Computed values

rubidium nickel zirconium selenide Rb2Ni2ZrSe4 [P-1, #2] by r²SCAN -> magnetic moment 0.00 μB per formula unit